{"formula": "B2MoO6", "sg": "C2, monoclinic", "xc": "r2SCAN", "magnetic moment [μB/atom]": 0.00}
{"formula": "VS2", "sg": "R3m", "xc": "rVV10", "density of states within about 0.2 eV of the Fermi level [states/eV per atom]": 0.496, "mean Fermi velocity [10⁵ m/s]": 1.576, "spin polarisation near the Fermi level [%]": -62.76, "largest spin moment on one atom [μB]": 0.775}
{"formula": "Sn0.65In0.2W0.15O2.05 glass", "xc": "r2SCAN+rVV10", "remark": "a learned potential made the glass; this method failed its lab check; its conductivities tend to be low", "Allen-Feldman thermal conductivity (100 K) [W/(m K)]": 0.399, "Allen-Feldman thermal conductivity (150 K) [W/(m K)]": 0.523, "Allen-Feldman thermal conductivity (200 K) [W/(m K)]": 0.608, "Allen-Feldman thermal conductivity (250 K) [W/(m K)]": 0.668, "Allen-Feldman thermal conductivity (400 K) [W/(m K)]": 0.765, "Allen-Feldman thermal conductivity (500 K) [W/(m K)]": 0.795}
{"formula": "C10H8Br2F2N2Pd", "sg": "P-1, triclinic", "xc": "rVV10", "lowest optical phonon at the zone centre (negative if imaginary) [cm⁻¹]": 43.88}
{"formula": "BaMg5Au2", "sg": "Immm", "case": "Ca substituting for Mg (2-fold site), 1 in 20", "xc": "r2SCAN", "density of states within about 0.4 eV of the Fermi level [states/eV per atom]": 0.534}
{"formula": "Pd5Te", "sg": "C2/m, monoclinic", "xc": "r2SCAN", "absorption of a small sphere in water (400 to 700 nm) [μm²/μm³]": 19, "absorption of a small sphere in water (700 to 1350 nm) [μm²/μm³]": 4.7}
{"formula": "B2 CaPd (111)", "case": "outermost layer Ca, subsurface Pd", "xc": "r2SCAN", "work function [eV]": 2.42}
{"formula": "Cu2S2Se2SiZn", "sg": "Fmm2, orthorhombic", "xc": "r2SCAN", "remark": "without LO-TO splitting", "highest zone-center phonon [cm-1]": 458}
{"formula": "Mg2P3SbSi2", "sg": "C2, monoclinic", "xc": "DD-r2SCANH", "computed smallest direct gap [eV]": 1.793}
{"formula": "amorphous In70Hf30 oxide", "xc": "r2SCAN with HSE06's shift", "remark": "a learned potential made the glass", "refractive index at 633 nm": 2.078}
{"formula": "GeHfMo", "sg": "Pnma, orthorhombic", "case": "under biaxial strain of +4.5% in the (100) plane", "xc": "HSE06", "volume [Å³/atom]": 17.9}
{"formula": "Sc2MgIr4In", "sg": "P4/mmm", "xc": "r2SCAN", "computed band gap [eV]": 0.00}
{"formula": "half-Heusler PdSbSc", "case": "scandium vacancy hopping, path: the easiest", "xc": "r2SCAN on a learned potential's paths", "migration barrier [eV]": 2.12}
{"formula": "TiFeAl2", "sg": "I4/mmm", "case": "(213) surface", "xc": "r2SCAN", "remark": "perhaps lowered by a distortion", "surface energy [J/m2]": 1.68}
{"formula": "SiSn2", "sg": "P6_3/mcm, hexagonal", "xc": "r2SCAN", "formation energy [eV/atom]": 0.09}
{"formula": "Ba2F2GeS3", "sg": "Pnma, orthorhombic", "xc": "r2SCAN", "elastic constant (C44) [GPa]": 23.2, "elastic constant (C55) [GPa]": 23.8, "elastic constant (C66) [GPa]": 30.3}
{"formula": "CuIn4PdSr2", "sg": "Amm2, orthorhombic", "xc": "r2SCAN", "elastic constant (C11) [GPa]": 91.7, "elastic constant (C12) [GPa]": 47.7, "elastic constant (C13) [GPa]": 23.1, "elastic constant (C22) [GPa]": 97.0, "elastic constant (C23) [GPa]": 38.9, "elastic constant (C33) [GPa]": 56.5}
{"formula": "CaK4O12Pu3", "sg": "Im-3m, cubic", "xc": "r2SCAN shifted to the HSE06 gap", "direct absorption at 589 nm [per μm]": 0.00, "efficiency of an ideal solar cell 0.5 μm thick by direct absorption [%]": 13.8}
{"formula": "Br6MgRbSb", "sg": "P312, trigonal", "xc": "PBEsol", "shear modulus (Hill average) [GPa]": 4.99, "Young's modulus (Hill average) [GPa]": 13.24, "elastic constant C11 [GPa]": 26.49, "elastic constant C12 [GPa]": 14.18, "elastic constant C13 [GPa]": 9.45}
{"formula": "Fm-3m MgSe(100) on Amm2 BaTiO3(100)", "xc": "r2SCAN+rVV10", "work of separation [J/m²]": 1.02, "shortest distance across [Å]": 2.66, "interface dipole [eV]": -0.38}
{"formula": "CdCsF6Rh", "sg": "Imma, orthorhombic", "xc": "r2SCAN", "energy above hull [meV/atom]": 1, "cohesive energy [eV/atom]": 3.73, "density [g/cm³]": 4.84}
{"formula": "AuCu3-type Ge3U", "xc": "r2SCAN", "magnetic moment [μB/atom]": 0.00}
{"formula": "Y5AlSi5", "sg": "Cmcm", "xc": "r2SCAN", "colour CIELAB (L*)": 75, "colour CIELAB (a*)": -2, "colour CIELAB (b*)": 2, "colour CIELAB (C*)": 3}
{"formula": "Co2NbSi2V", "sg": "Pm, monoclinic", "xc": "r2SCAN", "electrons per atom (filled shells, Nb 4d)": 4.3, "band centre from the valence band top (filled shells, Nb 4d) [eV]": -2.39, "electrons per atom (filled shells, V 3d)": 3.9, "band centre from the valence band top (filled shells, V 3d) [eV]": -1.61, "electrons per atom (filled shells, Co 3d)": 7.9, "band centre from the valence band top (filled shells, Co 3d) [eV]": -1.91}
{"formula": "Ba2Fe4O11Sm2", "sg": "Cmmm, orthorhombic", "xc": "r2SCAN", "Neel temperature without 4f moments [K]": 754, "mean field temperature without 4f moments [K]": 1090, "Curie Weiss temperature without 4f moments [K]": -1060, "magnon bandwidth [meV]": 140, "fastest magnon speed [km/s]": 48}
{"formula": "MnRh2Sc", "sg": "Fm-3m, cubic", "xc": "r2SCAN", "electrons per atom (filled shells, Sc 3d)": 1.8, "band centre from the Fermi level (filled shells, Sc 3d) [eV]": -2.56, "electrons per atom (filled shells, Mn 3d)": 5.5, "band centre from the Fermi level (filled shells, Mn 3d) [eV]": -2.68, "electrons per atom (filled shells, Rh 4d)": 8.5, "band centre from the Fermi level (filled shells, Rh 4d) [eV]": -2.41}
{"formula": "AgBi2Ca", "sg": "P4/mmm, tetragonal", "xc": "r2SCAN+rVV10", "width of hyperbolic range [eV]": 0.00, "mean interband ε2 from 800 to 2500 nm": 16}
{"formula": "ruthenium (Ru)", "sg": "Fmm2, orthorhombic", "xc": "LDA (VWN)", "remark": "doubtful: it includes the strain energy of another functional's geometry", "energy relative to the hcp structure [meV/atom]": 122.0}
{"formula": "Ca2NiPtO6", "sg": "P21/c", "case": "at 300 K", "xc": "r2SCAN+U", "remark": "metallic, and in good metals electrons carry most of the heat; the lattice part leaves out scattering by electrons, so may be too high", "lattice thermal conductivity [W/(m K)]": 4.0, "isotopically pure lattice thermal conductivity [W/(m K)]": 4.0, "lattice thermal conductivity in 100 nm grains [W/(m K)]": 3.0, "lattice thermal diffusivity [mm²/s]": 1.3, "isochoric heat capacity [MJ/(m³ K)]": 2.94, "heat capacity weighted anharmonic linewidth percent of frequency": 2.6}
{"formula": "Cu6Pd12Pt (01-12)", "sg": "R-3, rhombohedral", "xc": "r2SCAN", "surface energy [J/m2]": 1.76}
{"formula": "BaGaSr", "sg": "F-43m, cubic", "xc": "HSE06", "formation energy [eV/atom]": -0.18}
{"formula": "BiCuO2", "sg": "R-3m, rhombohedral", "xc": "r2SCAN", "field gradient Vzz (Bi) [×10²¹ V/m²]": 17.5, "field gradient's asymmetry (Bi)": 0.00, "quadrupole coupling size (Bi) [MHz]": 179, "highest NQR line (Bi) [MHz]": 29.8, "field gradient Vzz (Cu) [×10²¹ V/m²]": -9.27, "field gradient's asymmetry (Cu)": 0.00}